Computed values

Compound, Symmetry, System, Functional, Remark, Highest-frequency Γ mode without LO–TO splitting [cm^-1]
CuSn(NH₃)₂(OH)₆, "P1̄, #2", -, r2SCAN+rVV10, without LO-TO splitting, 3536
CsKNaSb, "P3̄m1, #164", -, vdW-DF3-opt2, without LO-TO splitting, 146
RbNaCdTe2, I-4m2, -, PBEsol, without LO-TO splitting, 206
Au₃Cu₂In, "P6̄m2, #187", -, PBEsol, without LO-TO splitting, 217
TiW6, R-3m, -, PBEsol, without LO-TO splitting, 295
Sr₂BiAlTe₅, "Cmc2₁, #36", -, r2SCAN+rVV10, without LO-TO splitting, 353
SrIn₂S₄, "I422, #97", -, r²SCAN, without LO-TO splitting, 356
Bi₂S₃, "C2/m, #12", -, LDA, without LO-TO splitting, 266
Sc4Se3STe2, C2, -, PET-MAD-S 1.6 (machine-learned potential), without LO-TO splitting, 291
C₁₁H₆ClO₃P, "P1̄, #2", P = 1.5 GPa, rVV10, without LO-TO splitting, 3197
HfCr2, Fd-3m, -, r²SCAN, without LO-TO splitting, 332
CoPd₃, "P4/mmm, #123", (001) plane strained biaxially by -1%, PBEsol, without LO-TO splitting, 256